C16H6CoN10 (P21/c) / r2SCAN+rVV10 / Pugh's ratio B/G 1.90 / longitudinal wave speed cL 4.18 km/s / transverse wave speed cT 2.32 km/s / mean sound velocity vm 2.59 km/s / θD 333 K / κL,min 0.92 W m⁻¹ K⁻¹
Ag3(NO3)2(N3) (Cmc21) / r2SCAN / Pugh's ratio B/G 4.74 / longitudinal wave speed cL 3.23 km/s / transverse wave speed cT 1.31 km/s / mean sound velocity vm 1.48 km/s / θD 189 K / κL,min 0.60 W m⁻¹ K⁻¹
strontium zirconium iridium oxide (Sr₂ZrIrO₆) (Fm3̄m, No. 225) / r2SCAN (remark: metallic, and in good metals electrons carry most of the heat) / Pugh's ratio B/G 2.20 / longitudinal wave speed cL 6.52 km/s / transverse wave speed cT 3.47 km/s / mean sound velocity vm 3.87 km/s / θD 489 K / κL,min 1.3 W m⁻¹ K⁻¹
Au-Ga-Sn compound Au₄Ga₂Sn₅ (C2/m, No. 12) / r2SCAN (remark: metallic, and in good metals electrons carry most of the heat) / Pugh's ratio B/G 5.72 / longitudinal wave speed cL 2.88 km/s / transverse wave speed cT 1.09 km/s / mean sound velocity vm 1.23 km/s / θD 130 K / κL,min 0.35 W m⁻¹ K⁻¹
Y-Co-Pd compound Y₄CoPd₃ (Pmm2, No. 25) / r2SCAN (remark: metallic, and in good metals electrons carry most of the heat) / Pugh's ratio B/G 2.94 / longitudinal wave speed cL 4.11 km/s / transverse wave speed cT 1.99 km/s / mean sound velocity vm 2.23 km/s / θD 238 K / κL,min 0.58 W m⁻¹ K⁻¹
C₂H₈Co₂O₈P₂ (P2₁/c, No. 14) / r2SCAN+rVV10 / Pugh's ratio B/G 2.91 / longitudinal wave speed cL 5.25 km/s / transverse wave speed cT 2.55 km/s / mean sound velocity vm 2.86 km/s / θD 408 K / κL,min 1.3 W m⁻¹ K⁻¹
Hf-Cu-Bi compound Hf₂CuBi₃ (P4̄m2, No. 115) / r2SCAN (remark: metallic, and in good metals electrons carry most of the heat) / Pugh's ratio B/G 2.09 / longitudinal wave speed cL 3.42 km/s / transverse wave speed cT 1.85 km/s / mean sound velocity vm 2.06 km/s / θD 214 K / κL,min 0.48 W m⁻¹ K⁻¹
Sc5NCl8 (C2/m) / r2SCAN (remark: metallic, and in good metals electrons carry most of the heat) / Pugh's ratio B/G 1.40 / longitudinal wave speed cL 4.95 km/s / transverse wave speed cT 3.00 km/s / mean sound velocity vm 3.31 km/s / θD 359 K / κL,min 0.81 W m⁻¹ K⁻¹
Ba8Rh3Au (R-3m) / r2SCAN+rVV10 (remark: metallic, and in good metals electrons carry most of the heat) / Pugh's ratio B/G 2.09 / longitudinal wave speed cL 2.02 km/s / transverse wave speed cT 1.09 km/s / mean sound velocity vm 1.22 km/s / θD 104 K / κL,min 0.19 W m⁻¹ K⁻¹
Mn6FeIr (P4/mmm) / r2SCAN (remark: metallic, and in good metals electrons carry most of the heat) / Pugh's ratio B/G 1.47 / longitudinal wave speed cL 5.18 km/s / transverse wave speed cT 3.09 km/s / mean sound velocity vm 3.42 km/s / θD 426 K / κL,min 1.1 W m⁻¹ K⁻¹
Rh-Ir-Ga compound Rh₆IrGa (P4/mmm, No. 123) / r2SCAN (remark: metallic, and in good metals electrons carry most of the heat) / Pugh's ratio B/G 1.98 / longitudinal wave speed cL 5.84 km/s / transverse wave speed cT 3.21 km/s / mean sound velocity vm 3.58 km/s / θD 444 K / κL,min 1.2 W m⁻¹ K⁻¹
strontium copper tantalum oxide (Sr₂CuTaO₆) (C2/m, No. 12) / r2SCAN / Pugh's ratio B/G 2.16 / longitudinal wave speed cL 5.31 km/s / transverse wave speed cT 2.84 km/s / mean sound velocity vm 3.17 km/s / θD 404 K / κL,min 1.1 W m⁻¹ K⁻¹
Nb4NiGe (P4/mcc) / r2SCAN (remark: metallic, and in good metals electrons carry most of the heat) / Pugh's ratio B/G 1.83 / longitudinal wave speed cL 6.27 km/s / transverse wave speed cT 3.52 km/s / mean sound velocity vm 3.92 km/s / θD 460 K / κL,min 1.2 W m⁻¹ K⁻¹
K2PtBr4 (P4/mmm) / r2SCAN+rVV10 / Pugh's ratio B/G 1.74 / longitudinal wave speed cL 2.49 km/s / transverse wave speed cT 1.42 km/s / mean sound velocity vm 1.58 km/s / θD 147 K / κL,min 0.29 W m⁻¹ K⁻¹
hcp erbium / r2SCAN (remark: metallic, and in good metals electrons carry most of the heat) / Pugh's ratio B/G 1.39 / longitudinal wave speed cL 3.12 km/s / transverse wave speed cT 1.89 km/s / mean sound velocity vm 2.09 km/s / θD 198 K / κL,min 0.39 W m⁻¹ K⁻¹; vs measured: longitudinal speed of sound = 3100 m/s (hexagonal close-packed), transverse speed of sound = 1810 m/s, Debye temperature = 191 K (from elastic constants, sound velocity)
Eu-Pt-Sn compound EuPtSn (Pnma, No. 62) / r2SCAN (remark: metallic, and in good metals electrons carry most of the heat) / Pugh's ratio B/G 2.73 / longitudinal wave speed cL 3.45 km/s / transverse wave speed cT 1.71 km/s / mean sound velocity vm 1.92 km/s / θD 200 K / κL,min 0.47 W m⁻¹ K⁻¹